Computed values

formula  symmetry  theory  result
Hf2NbNi4Ge4  Immm  HSE06  unit-cell volume 317.1 Å³; number of atoms in the cell 22
Zn2Pb2Bi3As  C2  SG4  cell volume (Z = 2) 520.4 Å³
Ba2Mg3In2  C2/m  r2SCAN  volume of the unit cell (14 atoms) 458.9 Å³; volume per atom 32.78 Å³
Cs6AgAu3I2  C2  SevenNet-l3i5 (machine-learned potential)  volume of the conventional unit cell (24 atoms) 1307 Å³
V2Mo2C3  C2/m  r2SCAN  cell volume V (Z = 2) 151.8 Å³; volume per atom 10.84 Å³
Cu3Sn2Pb  R32  HSE12  volume of the unit cell (hexagonal axes, Z = 6) 705.8 Å³
Nb8Si  I4/mmm  HSE12  conventional cell volume 312.0 Å³; number of atoms in the cell 18
YCuZnAl2  I4mm  r²SCAN+SOC  cell volume V 176.0 Å³; number of atoms in the cell 10
NaZnSb  P4/nmm  r2SCAN  volume of the conventional unit cell 145.1 Å³; number of atoms in the cell 6
full-Heusler HfNi2Sn  Fm-3m  BEEF-vdW  volume of the conventional unit cell (Z = 4) 249.9 Å³
NbWVC3  Cm  r2SCAN  volume of the conventional unit cell 125.6 Å³; number of atoms in the cell 12
GaAlO3  Cm  MACE-MPA-0 (machine-learned potential)  conventional cell volume (Z = 4) 205.6 Å³
2H-WTe2  P63/mmc  LDA  unit cell volume (6 atoms) 145.3 Å³
ZnAlBTe4  I-4  LDA+U  unit-cell volume 374.1 Å³; number of formula units Z 2; volume per atom 26.72 Å³
Cs2GeH6  Fm-3m  r2SCAN  cell volume V 637.4 Å³; number of atoms in the cell 36; volume per atom 17.70 Å³
Sr2VSbO6  Pna21  HSE06  unit cell volume 684.0 Å³; number of atoms in the cell 40; volume per atom 17.10 Å³
InGa3SbP3  R3m  WC  unit cell volume (hexagonal axes) 566.1 Å³; number of formula units Z 3; volume per atom 23.59 Å³
MoTe2  P-6m2  rVV10  unit cell volume (3 atoms) 86.55 Å³
Ni7Co  R-3m  HSE06  unit cell volume (hexagonal axes) 270.7 Å³; number of atoms in the cell 24
Ag4SnTe5  I-4  r²SCAN+rVV10  unit-cell volume 634.6 Å³; number of formula units Z 2
La2Ag2In3  Cmcm  r2SCAN  unit cell volume 745.1 Å³; number of formula units Z 4; volume per atom 26.61 Å³
TaCrN  P31m  PBEsol  cell volume (Z = 3) 101.5 Å³
Pb2AlNbO6  I4/m  r2SCAN  unit cell volume 241.5 Å³; number of formula units Z 2
rock-salt GaAs  Fm-3m  PBE  unit cell volume (Z = 4) 157.4 Å³; volume per atom 19.67 Å³